Formula & Symmetry & Functional & Result \\
\hline
Zr$_{3}$MoN$_{5}$ & C2/m, No. 12 & r2SCAN & unit cell volume 430.6 Å³; number of formula units Z 4 \\
Li2Ru & Ibam & r2SCAN+rVV10 & volume of the unit cell 658.8 Å³; number of atoms in the cell 36 \\
C12H16Cl4N2O6Pt & P-1 & r2SCAN+rVV10 & conventional cell volume 442.4 Å³; number of formula units Z 1 \\
Ga4AlN5 & I-4m2 & PBEsol & unit cell volume 223.9 Å³; number of atoms in the cell 20 \\
Na4MoSe5 & P-1 & r2SCAN & unit cell volume 494.0 Å³; number of formula units Z 2 \\
Sn$_{3}$PbSi$_{2}$ & Imm2, No. 44 & SG4 & unit cell volume 361.2 Å³; number of formula units Z 2 \\
ZnScIrPt & F-43m & r2SCAN+rVV10 & cell volume (Z = 4) 241.9 Å³; volume per atom 15.12 Å³ \\
HfNiSi$_{2}$ & Pmm2, No. 25 & PET-MAD-S 1.6 (machine-learned potential) & unit cell volume (Z = 4) 236.3 Å³ \\